Computed values

formula	symmetry	method	result
CsLiGa2Te2Se2	C2/m	r2SCAN+rVV10	volume of the unit cell 990.4 Å³; number of formula units Z 4
TmRuZn	Imma	r2SCAN meta-GGA	unit-cell volume 207.6 Å³; number of formula units Z 4; volume per atom 17.30 Å³
Al5InGa2P2As6	Cm	PET-MAD-S 1.6+D3(BJ) (machine-learned potential)	volume of the conventional unit cell 722.7 Å³; number of atoms in the cell 32
AgCu2In	F-43m	PET-OMat-S (machine-learned potential)	conventional cell volume 254.9 Å³; number of atoms in the cell 16
Ge3C2Si	P63/mmc	r2SCAN meta-GGA	cell volume 153.7 Å³; number of formula units Z 2
Au4Ag2In3	C2/m	r2SCAN meta-GGA	conventional cell volume 353.9 Å³; number of formula units Z 2
mercury monochloride (HgCl)	I4/mmm	r2SCAN+D3(BJ)	unit-cell volume (8 atoms) 217.9 Å³
Pd2CuAl3	P-3m1	r2SCAN-L	volume of the unit cell (6 atoms) 83.44 Å³
YCrSi2O7	Cmme	PBE+U	volume of the unit cell 476.5 Å³; number of formula units Z 4
IrGe4	P3121	r2SCAN meta-GGA	volume of the conventional unit cell (15 atoms) 262.6 Å³
NaCu3ZrS4	P-43m	r2SCAN+rVV10	cell volume V 186.9 Å³; number of formula units Z 1
Ti6PtSn2	P-62m	optB86b-vdW	cell volume 161.5 Å³; number of formula units Z 1; volume per atom 17.95 Å³
Ca2CdPBi	Cmc21	r2SCAN meta-GGA	volume of the conventional unit cell 543.2 Å³; number of formula units Z 4
Dy3Cu3Sb4	I-43d	HSE06 hybrid DFT	unit cell volume 869.6 Å³; number of formula units Z 4; volume per atom 21.74 Å³
Ti3Nb3Pd2	R32	GGA-PBEsol	unit cell volume (hexagonal axes) 387.5 Å³; number of atoms in the cell 24
Gd2CuO4	I4/mmm	GGA-PBEsol	unit cell volume 175.4 Å³; number of formula units Z 2
Hg3In3As2PSe3	Cm	GGA-PBEsol	cell volume V (Z = 2) 670.7 Å³
Bi2ThO4F2	I4/mmm	r2SCAN+rVV10	unit-cell volume (18 atoms) 263.2 Å³; volume per atom 14.62 Å³
Ca8SnGeP2	I4/mmm	GGA-PBEsol	unit cell volume 692.3 Å³; number of formula units Z 2
C24H14F12N4O8Rh2	P-1	r2SCAN+rVV10	unit-cell volume (Z = 1) 729.0 Å³
CaCo4In6	I-42m	GGA-PBEsol	conventional cell volume (Z = 2) 416.3 Å³
AcMg2H7	P41212	r2SCAN meta-GGA	volume of the conventional unit cell 410.4 Å³; number of formula units Z 4
Ba2OTe	C2/c	HSE06 hybrid DFT	unit cell volume (16 atoms) 556.3 Å³; volume per atom 34.77 Å³
Sc9Sb3N8	P-3m1	r2SCAN meta-GGA	conventional cell volume 580.4 Å³; number of atoms in the cell 40
Sn2TeSe6	P-31m	r2SCAN+D3(BJ)	cell volume 242.2 Å³; number of atoms in the cell 9; volume per atom 26.91 Å³
body-centered cubic elemental ruthenium	-	AM05	volume of the conventional unit cell (2 atoms) 27.31 Å³
Sr2AgAu3Ga4	P-4m2	r2SCAN meta-GGA	unit cell volume (10 atoms) 214.0 Å³
vanadium(V) sulfide (V2S5)	C2/c	r2SCAN meta-GGA	unit cell volume (Z = 4) 514.7 Å³; volume per atom 18.38 Å³
HfTiAu	P4/nmm	r2SCAN+SOC	conventional cell volume 110.8 Å³; number of atoms in the cell 6
Ca7CuV8O16	C2	HSE06 hybrid DFT	volume of the conventional unit cell (Z = 2) 725.1 Å³
Ag7MnV7SiF48	C2/m	r2SCAN meta-GGA	volume of the conventional unit cell (128 atoms) 1861 Å³; volume per atom 14.54 Å³
alpha-MnAs	P63/mmc	GGA-PBE	unit cell volume (4 atoms) 63.80 Å³